DD-RSH-CAM gives a Ga-on-N antisite in ordered Sc0.125Ga0.875N [#8] (site 2a at 0.69 0 0.0) (remark: further charges may be stable) a (-1/-2) defect level above the top of the valence band of 3.59 eV and a (-1/-2) defect level below the bottom of the conduction band of 0.18 eV. r2SCAN meta-GGA gives NiInTaSe3 [#11] an electric field gradient Vzz at Ni of 2.41 ×10²¹ V/m², a Ni quadrupolar asymmetry parameter ηQ of 0.11, an abs(CQ) for Ni of 9.46 MHz, a highest nuclear quadrupole resonance frequency of nickel of 4.74 MHz, an electric field gradient Vzz at In of -3.94 ×10²¹ V/m² and an In quadrupolar asymmetry parameter ηQ of 0.87. r2SCAN+U predicts that NaCoGaF6 [#163] has an electric field gradient Vzz at F of -7.66 ×10²¹ V/m² and a F quadrupolar asymmetry parameter ηQ of 0.91. r2SCAN meta-GGA gives SrTl [#221] a bare Drude plasma energy of 5.77 eV, a first (lowest) plasmon energy of 6.71 eV, a localised surface plasmon Q factor (−ε1/ε2) for 633 nm light of 1.6, an opaque-surface solar absorptance α_sol of 29 %, a visible transmittance T_vis at a film thickness of 10 nm of 50 % and a mean ε2 over 800–2500 nm (interband only, no Drude term) of 23. r2SCAN meta-GGA gives Zr7NbPd2 [#38] (remark: doubtful: the cell and its end members may not have kept one structure) a Nb4Pd–Zr4Pd mixing energy (Fmmm endmembers as reference) of 16.22 meV per atom. mBEEF gives LiZrPdTl [#215] a V/N of 17.6 A^3/atom. r2SCAN meta-GGA predicts that the (151) surface plane of Fe2CoSi3 [#65] has an E_vac − EF of 4.73 eV. r2SCAN meta-GGA predicts that HfPt8 [#139] has a plasma frequency of 5.82 eV, an rms electron group velocity at EF of 4.62 ×10⁵ m/s, a ρ·λ of 7.91 ×10⁻¹⁶ Ω m², a minimum plasma frequency of 5.68 eV, a maximum Drude plasma frequency of 6.09 eV and a ρλ product along the best axis of 7.43 ×10⁻¹⁶ Ω m². r2SCAN meta-GGA predicts that CuFeIrS4 [#74] has a N(EF) with SOC of 0.22 per eV per atom and a binding energy per atom relative to free atoms (SOC included) of 4.28 eV per atom. r2SCAN meta-GGA predicts that Sr2IrAu3Ga4 [#115] has a bulk resistivity times mean free path along the axis where the product is largest of 127 ×10⁻¹⁶ Ω m². GGA-PBEsol gives Hg2Cd2Se2TeS [#1] a softest optical mode frequency at q = 0 (negative if unstable) of 24.57 cm⁻¹. PET-OMAD-S (machine-learned potential) predicts that Ti2AuB2 [#65] has a softest optical mode frequency at q = 0 (negative if unstable) of 132.1 cm⁻¹. r2SCAN meta-GGA gives D023 ZrAl3 [I4/mmm] a bulk resistivity times mean free path along the axis where the product is largest of 30.9 ×10⁻¹⁶ Ω m². r2SCAN+U gives LaVF6 [#225] a net magnetization of 0.25 Bohr magnetons per atom. r2SCAN meta-GGA gives Mo2CoB2 [Immm] (remark: metallic, and in good metals electrons carry most of the heat) an electronic thermal conductivity κe at 300 K estimated using the Wiedemann-Franz law of 36 W/(m K), a bulk-to-shear modulus ratio of 1.55, a longitudinal elastic wave velocity (vl) of 8.25 km s⁻¹, a transverse elastic wave velocity vt of 4.86 km s⁻¹, an average sound velocity of 5.39 km s⁻¹, a ΘD of 741 K and a κL,min of 2.1 W/(m K). r2SCAN+rVV10 gives Sr3CrP3 [Cmce] a me* (DOS) of 3.0 m_e, a NC (300 K) of 1.3e+20 cm⁻³, an E(next same-spin CB) − E(lowest CB) of 0.00 eV, an energy offset to the CBM of the other spin channel of 0.58 eV, a hole effective mass mh* of 2.4 m_e and a hole density-of-states effective mass of 2.0 m_e. r2SCAN meta-GGA gives Zr3AgC [#63] a bare Drude plasma energy of 2.89 eV, a minimum unscreened ħω_p over polarizations of 2.60 eV, a first (lowest) plasmon energy of 14.89 eV, a localised surface plasmon Q factor (−ε1/ε2) for 633 nm light of 0.20, an opaque-surface solar absorptance α_sol of 47 % and a visible transmittance T_vis at a film thickness of 10 nm of 36 %. derived from AMSET without the carriers' screening of phonons (r2SCAN's bands fitted to HSE06's, with spin-orbit coupling), and from the phonons' Boltzmann equation (r2SCAN) gives ZnGeAsP [#9] (temperature: 300) a p-type zT_max at 300 K using the computed κ_lat of 0.0291. r2SCAN meta-GGA predicts that Y3Cu2In9 [#71] has an yttrium 4d occupation number per atom of 2.2, an Y 4d-band center vs. EF (occupied states) of -2.03 eV, a copper 3d occupation number per atom of 9.7, a Cu 3d-band center vs. EF (occupied states) of -3.30 eV, an indium 5s occupation number per atom of 1.1 and an In 5s-band center vs. EF (occupied states) of -6.18 eV. r2SCAN with spin–orbit coupling predicts that conduction electrons in Ba3Ge6O12N2 [#147] has an absolute Seebeck coefficient S(T = 900 K) at doping level N = 1e+18 cm⁻³ of -525 μV/K, an absolute Seebeck coefficient S(T = 900 K) at doping level N = 1e+19 cm⁻³ of -328 μV/K and an absolute Seebeck coefficient S(T = 900 K) at doping level N = 1e+20 cm⁻³ of -148 μV/K. HSE06 hybrid DFT gives the (11-20) surface plane of Pd3Ge4 [#166] (7.9 Å film) an E_vac − EF of 4.65 eV. r2SCAN+rVV10 predicts that Na2OsBr6 [#14] has an electric field gradient Vzz at Na of 0.44 ×10²¹ V/m², a Na quadrupolar asymmetry parameter ηQ of 0.55, an abs(CQ) for Na of 1.12 MHz and a highest nuclear quadrupole resonance frequency of sodium of 0.586 MHz. r2SCAN+rVV10 predicts that LaAmCl4 [#15] has an Am-projected spin moment magnitude from a calculation with spin-orbit coupling of 6.42 μB. r2SCAN meta-GGA predicts that Zr3InB [#221] has a mean Bader charge on zirconium atoms of 1.33 e, a mean Bader charge on indium atoms of -1.61 e and a mean Bader charge on boron atoms of -2.38 e. WC gives TaRu3 [#139] a mean density of states in a window of roughly ±0.2 eV centred on EF of 1.044 states/eV per atom and a mean Fermi speed of 4.342 10⁵ m/s. r2SCAN meta-GGA predicts that TaW [Cmmm] has an EPC constant λ of 0.45, a relative contribution of the three lowest phonon branches to λ of 62 %, a critical temperature for superconductivity of 0.58 K, a superconducting critical temperature Tc (anisotropic calculation) of 0.71 K, a superconducting transition temperature from the McMillan formula of 0.68 K and a critical temperature Tc estimated with the Allen–Dynes equation of 0.69 K. r2SCAN meta-GGA gives Y2MnInC [#123] an yttrium 4d density of states at the Fermi energy per eV per yttrium atom of 0.50, a manganese 3d density of states at the Fermi energy per eV per manganese atom of 0.29, an indium 5s density of states at the Fermi energy per eV per indium atom of 0.011, an indium 5p density of states at the Fermi energy per eV per indium atom of 0.39 and a carbon 2p density of states at the Fermi energy per eV per carbon atom of 0.11. r2SCAN+rVV10 predicts that the orthorhombic Sr2PdO3 (101)/hexagonal MoSe2 (0001) interface has an interface separation energy of 0.523 J m-2, a shortest distance across the interface of 3.05 angstrom and an interface dipole of -1.96 eV. r2SCAN meta-GGA gives wurtzstannite Cu2HgGeS4 a vibrational free energy F_vib at T = 50 K of 35 meV per atom, a vibrational free energy F_vib at T = 100 K of 30 meV per atom, a vibrational free energy F_vib at T = 200 K of 10 meV per atom, a vibrational free energy F_vib at T = 298 K of -20 meV per atom, a vibrational free energy F_vib at T = 600 K of -153 meV per atom and a vibrational free energy F_vib at T = 1000 K of -390 meV per atom. PBEsol with spin–orbit coupling gives skutterudite NiSb3 an EPC constant λ of 0.44, a relative contribution of the three lowest phonon branches to λ of 13 %, a critical temperature for superconductivity of 0.42 K, a superconducting critical temperature Tc (anisotropic calculation) of 0.48 K, a superconducting transition temperature from the McMillan formula of 0.49 K and a critical temperature Tc estimated with the Allen–Dynes equation of 0.50 K. HSE06 hybrid DFT predicts that Ba2MgTe3O12 [#166] has a calculated minimum direct band gap of 3.92 eV, a calculated energy gap including spin-orbit interaction of 3.54 eV and a calculated smallest same-k valence-to-conduction gap with SOC of 3.91 eV. r2SCAN meta-GGA predicts that Sc2AgSn [#225] has a R(450 nm) of 41 %, a R(550 nm) of 43 %, a R(633 nm) of 50 % and a R(650 nm) of 50 %.